{"formula": "ScPSe3S", "sg": "P-1, #2", "xc": "r2SCAN+rVV10", "mean Bader atomic volume of scandium [Å^3]": 10.9, "mean Bader atomic volume of phosphorus [Å^3]": 13.4, "mean Bader atomic volume of selenium [Å^3]": 31.3, "mean Bader atomic volume of sulfur [Å^3]": 29.0}
{"formula": "Bi5Ga3Cl12 (bismuth gallium chloride)", "sg": "R-3c, #167", "xc": "r2SCAN+rVV10", "mean Bader atomic volume of bismuth [Å^3]": 34.0, "mean Bader atomic volume of gallium [Å^3]": 10.5, "mean Bader atomic volume of chlorine [Å^3]": 31.4}
{"formula": "Cs3VO3Se", "sg": "P2_1/m, #11", "xc": "r2SCAN+rVV10", "mean Bader atomic volume of cesium [Å^3]": 35.4, "mean Bader atomic volume of vanadium [Å^3]": 8.3, "mean Bader atomic volume of oxygen [Å^3]": 18.2, "mean Bader atomic volume of selenium [Å^3]": 40.8}
{"formula": "K4CaCl6 (potassium calcium chloride)", "sg": "R-3c, #167", "xc": "r2SCAN+rVV10", "mean Bader atomic volume of potassium [Å^3]": 21.3, "mean Bader atomic volume of calcium [Å^3]": 12.5, "mean Bader atomic volume of chlorine [Å^3]": 35.1}
{"formula": "intermetallic La2CdIn5", "sg": "I4/mmm, #139", "xc": "r2SCAN", "mean Bader atomic volume of lanthanum [Å^3]": 23.8, "mean Bader atomic volume of cadmium [Å^3]": 26.0, "mean Bader atomic volume of indium [Å^3]": 28.2}
{"formula": "NpAs2 (neptunium arsenide)", "sg": "P4/nmm, #129", "xc": "r2SCAN", "mean Bader atomic volume of neptunium [Å^3]": 19.6, "mean Bader atomic volume of arsenic [Å^3]": 23.1}
{"formula": "intermetallic Hf4MnBi2", "sg": "I4/mcm, #140", "xc": "r2SCAN", "mean Bader atomic volume of hafnium [Å^3]": 17.4, "mean Bader atomic volume of manganese [Å^3]": 18.4, "mean Bader atomic volume of bismuth [Å^3]": 36.5}
{"formula": "monoclinic K3Co(CN)6", "xc": "r2SCAN", "mean Bader atomic volume of potassium [Å^3]": 21.6, "mean Bader atomic volume of cobalt [Å^3]": 7.8, "mean Bader atomic volume of carbon [Å^3]": 10.9, "mean Bader atomic volume of nitrogen [Å^3]": 24.4}
{"formula": "BiCdInBr6 (bismuth cadmium indium bromide)", "sg": "P-31c, #163", "xc": "r2SCAN+rVV10", "mean Bader atomic volume of bismuth [Å^3]": 22.2, "mean Bader atomic volume of cadmium [Å^3]": 17.1, "mean Bader atomic volume of indium [Å^3]": 30.9, "mean Bader atomic volume of bromine [Å^3]": 39.5}
{"formula": "Ir2PtZn8", "sg": "Cmmm", "xc": "r2SCAN", "mean Bader atomic volume of iridium [Å^3]": 20.2, "mean Bader atomic volume of platinum [Å^3]": 21.6, "mean Bader atomic volume of zinc [Å^3]": 12.7}
{"formula": "Sc3AlTe6 (scandium aluminum telluride)", "sg": "Cmc2_1, #36", "xc": "r2SCAN+rVV10", "mean Bader atomic volume of scandium [Å^3]": 12.4, "mean Bader atomic volume of aluminum [Å^3]": 8.5, "mean Bader atomic volume of tellurium [Å^3]": 40.5}
{"formula": "Ca4Sn5Ge2 (calcium tin germanide)", "sg": "P2/m, #10", "xc": "r2SCAN", "mean Bader atomic volume of calcium [Å^3]": 15.3, "mean Bader atomic volume of tin [Å^3]": 35.9, "mean Bader atomic volume of germanium [Å^3]": 29.4}
{"formula": "AmB4O7", "sg": "Pmn2_1, #31", "xc": "r2SCAN", "mean Bader atomic volume of americium [Å^3]": 19.2, "mean Bader atomic volume of boron [Å^3]": 1.2, "mean Bader atomic volume of oxygen [Å^3]": 11.1}
{"formula": "BaCu2GeSe4", "sg": "I222, #23", "xc": "r2SCAN+rVV10", "mean Bader atomic volume of barium [Å^3]": 27.3, "mean Bader atomic volume of copper [Å^3]": 17.1, "mean Bader atomic volume of germanium [Å^3]": 15.1, "mean Bader atomic volume of selenium [Å^3]": 31.4}
{"formula": "intermetallic Pr2Co15Ga2", "sg": "R-3m, #166", "xc": "r2SCAN", "mean Bader atomic volume of praseodymium [Å^3]": 18.1, "mean Bader atomic volume of cobalt [Å^3]": 12.7, "mean Bader atomic volume of gallium [Å^3]": 12.9}
{"formula": "intermetallic NiRhPt6", "sg": "P4/mmm, #123", "xc": "r2SCAN", "mean Bader atomic volume of nickel [Å^3]": 10.0, "mean Bader atomic volume of rhodium [Å^3]": 13.3, "mean Bader atomic volume of platinum [Å^3]": 15.7}